DFT results

Calculations on Ca2MgZnAs2Cl2 (P21/m) with HSE06 yield a magnetic moment of 0.00 μB per atom.
Calculations on Cu2NiBS4 (I-4) with r²SCAN yield a magnetic moment of 0.00 μB per atom.
With r2SCAN+rVV10, we obtain for NaLiPu2Br8 (P2/m) a magnetic moment of 0.00 μB per atom.
Calculations on Fe5Ga (Cmmm) (ε_biax = +0.8% in the (001) plane) with r²SCAN yield a magnetic moment of 2.19 μB per atom.
With rev-vdW-DF2, we obtain for gamma′-Fe4N (Pm-3m) a magnetic moment of 1.95 μB per atom. In the lab, Fe4N (Pm-3m) shows a saturation moment per atom of 1.78 μB.
Calculations on CaHgNi4 (F-43m) with HSE06 (remark: doubtful: the run may have ended in a false, metastable or unconverged electronic or spin state) yield a magnetic moment of 0.34 μB per atom.
Calculations on FeWBr3Cl3 (Cc) with r2SCAN+U+rVV10 yield a magnetic moment of 0.00 μB per atom.
With r²SCAN, we obtain for NpNi4Pt (F-43m) (remark: the magnetic order is undecided) a magnetic moment of 0.23 μB per atom.
With r²SCAN, we obtain for Ce5Mg8Ge8 (C2/m) a magnetic moment of 0.27 μB per atom.
With r²SCAN, we obtain for Na2Ti2As2O (I4/mmm) a magnetic moment of 0.00 μB per atom.
With MS0, we obtain for Fe3Ni (P4/mmm) a magnetic moment of 2.30 μB per atom.
With r²SCAN, we obtain for La2Ir (R-3m) (remark: the magnetic order is undecided) a magnetic moment of 0.13 μB per atom.